r2SCAN predicts that Mg2Au2Sb (P4/mbm) has a bulk modulus of 80 GPa.
r2SCAN predicts that BeN₂Si (Pmc2₁) has a bulk modulus of 243 GPa.
PET-MAD-S 1.6+D3(BJ) (machine-learned potential) gives F₃Kr (P2₁/c) a bulk modulus of 11 GPa.
r2SCAN+rVV10 gives C₂Hf₃N (P3̄m1) a bulk modulus of 261 GPa.